Experimentally, TaP (NbAs type, I41md) has a density of 10.9 g/cm³. With DFT (r2SCAN), we obtain for TaP (space group Fm-3m) (no spin) a density of 10.97 g/cm³, a cohesive energy of 6.15 eV/atom and a states at Fermi level of 0.651 per eV per atom.
With DFT (r2SCAN), we obtain for Pb2ZnWO6 (space group R3) a density of 9.69 g/cm³, an energy above competing phases of 43 meV/atom and a cohesive energy of 5.00 eV/atom.
With DFT (r2SCAN), we obtain for CaBi (space group P63/mmc) (no spin) a density of 6.03 g/cm³, a cohesive energy of 3.12 eV/atom and a states at Fermi level of 0.04 per eV per atom.
With DFT (PBEsol), we obtain for Cd3SnSe4 (space group P4/mmm) a density of 6.883 g/cm³, a mean distance to the nearest neighbour of 2.806 Å, a lattice constant a of 4.047 Å, a lattice constant c of 11.37 Å and a mean distance from the Se site to its 6 nearest neighbours of 2.855 Å.